| Compound | Space group | Method | Remark | Pugh's ratio B/G | Longitudinal sound velocity v_L [km/s] | Transverse wave speed c_T [km/s] | Average sound velocity [km/s] | Characteristic Debye temperature Θ [K] | Minimum lattice thermal conductivity κ_min [W/m-K] |
|---|---|---|---|---|---|---|---|---|---|
| tetragonal AlCo2Ir2Mn2Si | P-4m2 | r2SCAN | metallic, and in good metals electrons carry most of the heat | 2.13 | 5.73 | 3.08 | 3.44 | 441 | 1.2 |
| orthorhombic Pt5W | Cmmm | r2SCAN | metallic, and in good metals electrons carry most of the heat | 3.07 | 4.35 | 2.07 | 2.33 | 279 | 0.77 |
| Pt2Ga | Pmma | r2SCAN | metallic, and in good metals electrons carry most of the heat | 2.85 | 4.26 | 2.08 | 2.34 | 283 | 0.77 |
| orthorhombic Ga2IrLa6 | Amm2 | r2SCAN | metallic, and in good metals electrons carry most of the heat | 3.37 | 3.10 | 1.43 | 1.61 | 155 | 0.35 |